Computed values

Q: What does SevenNet-l3i5 (machine-learned potential) give for tetragonal ScSb2O4Cl in No. 123?
A: The volume is 15 Å³/atom.

Q: What does r²SCAN+U give for monoclinic MgCr3O(PO4)3 in No. 11?
A: The volume is 11 Å³/atom.

Q: What does r²SCAN+rVV10 give for monoclinic Ag2Sc2USe6 in No. 12?
A: The volume is 24 Å³/atom.

Task: estimate the rev-vdW-DF2 result for LaIrZn in P-6m2 (+1.6% uniaxial strain along [1-100]).
Answer: volume 22 Å³/atom

Task: estimate the PBEsol result for rhombohedral VMn2GaO6 in No. 146.
Answer: volume 10 Å³/atom

Q: What does r²SCAN give for orthorhombic CaIn2TiO6 in No. 73?
A: The volume is 13 Å³/atom.

Task: estimate the r²SCAN+D3(BJ) result for Zr4In2AlGa in Cmmm (-1% biaxial strain in the (001) plane).
Answer: volume 20 Å³/atom

Q: What does r²SCAN+SOC give for tetragonal Zr8AgAuGa2 in No. 89?
A: The volume is 21 Å³/atom.

Q: What does r²SCAN give for cubic Y6HfS8 in No. 225?
A: The volume is 22 Å³/atom.

Task: estimate the r²SCAN result for monoclinic Ca3AuGa3 in No. 12.
Answer: volume 24 Å³/atom

Q: What does r²SCAN give for orthorhombic GdCo3P2 in No. 59?
A: The volume is 13 Å³/atom.

Q: What does r²SCAN+rVV10 give for tetragonal Ga2GeTe4 in No. 82?
A: The volume is 33 Å³/atom.